Calculations on SrSn3Te4 [P4/mmm] with r2SCAN+rVV10 with independent particles and HSE06's gap, at long wavelengths yield a zero-frequency birefringence at the independent-particle level of 0.890 and a long-wavelength refractive index (IPA) of 5.24.

Calculations on TaW₄TcS₁₂ [Pmmn, orthorhombic] with r2SCAN with independent particles and HSE06's gap, at long wavelengths yield a zero-frequency birefringence at the independent-particle level of 0.645 and a long-wavelength refractive index (IPA) of 3.45.